Computed values

| compound | symmetry | method | Fermi-level density of states [per eV per atom] |
|---|---|---|---|
| CaPd<sub>3</sub>Au | Imma, No. 74 | r2SCAN | 0.44 |
| Zr<sub>3</sub>Au<sub>2</sub>Al | P4/mmm, No. 123 | r2SCAN | 0.76 |
| Y<sub>6</sub>Co<sub>2</sub>Pd | Immm, No. 71 | r2SCAN | 0.90 |
| CaNiBi<sub>2</sub> | P4/nmm, No. 129 | r2SCAN+rVV10 | 0.58 |
| MgZrInGa | Pmmm, No. 47 | r2SCAN | 0.30 |
| Ca<sub>8</sub>Pt<sub>3</sub>Au<sub>2</sub> | Cmmm, No. 65 | r2SCAN | 0.39 |
| Y<sub>2</sub>Co<sub>2</sub>B<sub>2</sub>CN | P4mm, No. 99 | r2SCAN | 0.42 |
| Mg2Pd4GaSn | R-3m | r2SCAN | 0.29 |
| CoPtSn<sub>4</sub> | R-3m, No. 166 | r2SCAN | 0.25 |
| Ba<sub>2</sub>InTeSe<sub>5</sub> | Cmc2<sub>1</sub>, No. 36 | r2SCAN+rVV10 | 0.067 |
| HfRuPtZn | F-43m, No. 216 | r2SCAN | 0.083 |
| Mg<sub>3</sub>Pd<sub>2</sub>Sn<sub>2</sub> | C2/m, No. 12 | r2SCAN | 0.29 |
| CoO<sub>2</sub> | Pnnm, No. 58 | r2SCAN+U | 0.021 |
| CaPtGa<sub>3</sub> | Cmcm, No. 63 | r2SCAN | 0.24 |
| Ac<sub>2</sub>TlIn | Fm-3m, No. 225 | r2SCAN | 0.66 |
| BaNiSi<sub>3</sub> | I4mm, No. 107 | r2SCAN | 0.36 |